First-principles data

Within r2SCAN, Rh₆CrV (P4/mmm, tetragonal) is found to have a density of 11.08 g/cm³, an energy above competing phases of 16 meV/atom, a cohesive energy of 5.37 eV/atom and a states at Fermi level of 0.82 per eV per atom.
Hg3TiMoO2F8 (P1) was studied in r2SCAN with independent particles and HSE06's gap, at 589 nm, where its birefringence at 589 nm, if that lies below the direct gap equals 0.672 and its refractive index at 589 nm, if that lies below the direct gap equals 2.08.
Within PBE, Ni₂TiSc₄Si (Ima2, orthorhombic) is found to have a density of 4.25 g/cm³, an energy above competing phases of 72 meV/atom, a cohesive energy of 4.94 eV/atom and a states at Fermi level of 1.07 per eV per atom.
Mg₃Li₆N₄ (P3m1, trigonal) was studied in r2SCAN, where its quadrupole resonance frequency of ⁷Li equals 0.383 MHz and its quadrupole coupling of ⁷Li equals 0.766 MHz.
caesium hexafluoroantimonate (CsSbF₆) (R3̄, rhombohedral) was studied in r2SCANh, where its calculated band gap equals 7.7 eV.
When TiN (Fm-3m) at ambient pressure is measured, the plasma energy is 7 eV. Within r2SCAN, rock-salt titanium(III) nitride (Fm3̄m, cubic) (at 4.5 GPa) is found to have a density of states within about 0.2 eV of the Fermi level of 0.401 states/eV per atom, a mean Fermi velocity of 7.388 10⁵ m/s, a Drude plasma energy (mean over directions) of 7.965 eV and a resistivity times mean free path, ρλ (mean over directions) of 5.948 10⁻¹⁶ Ω m².
Within r2SCAN, Mn3GaN (Pm-3m) is found to have a density of 6.51 g/cm³, a cohesive energy of 3.87 eV/atom and a states at Fermi level of 0.53 per eV per atom.
silver orthosilicate (Ag₄SiO₄) (P4₂/n, tetragonal) was studied in r2SCAN, where its density equals 6.65 g/cm³, its energy above competing phases equals -9 meV/atom and its cohesive energy equals 4.17 eV/atom.
MoWCSi (P3m1, trigonal) was studied in PBEsol, where its phonon-limited resistivity at 300 K equals 20 μΩ cm.
As measured, CaSnB2O6 (nordenskiöldine, R-3) has a density of 4.189 g/cm³ (X-ray density from cell). Within r2SCAN, CaSnB₂O₆ (P6₃/m, hexagonal) is found to have a density of 4.12 g/cm³ and a cohesive energy of 6.09 eV/atom.
Within PBE+D3(BJ), an atomically thin sheet of Sn₂NbS₄Se₂ (Cm, monoclinic) (1 layer) is found to have a cleavage energy of 0.4 J/m2.
Within PBE, Pt₃Ba₂O₈ (C2/m, monoclinic) (compare: mixture) is found to have a volume in PBE of 15.73 Å³ per atom and a formation energy in PBE of -1.289 eV per atom.
delafossite silver indium oxide (+0.5% biaxial strain in the (0001) plane) was studied in PBEsol, where its shear modulus (Hill average) equals 31.59 GPa, its Young's modulus (Hill average) equals 87.23 GPa, its elastic constant C11 equals 168.6 GPa, its elastic constant C12 equals 71.06 GPa and its elastic constant C13 equals 88.73 GPa.
Within rev-vdW-DF2, BaI2F (P4/nmm) is found to have an energy of formation of -2.2 eV/atom.
Within r2SCAN, Ti2NbCN2 (I4/mmm) is found to have a lowest optical phonon at the zone centre (negative if imaginary) of 209.6 cm⁻¹.
barium tungsten oxide (BaWO₄) (I4₁/a, tetragonal) (on the lattice of PbWO4) was studied in LDA, where its calculated band gap equals 4.7 eV.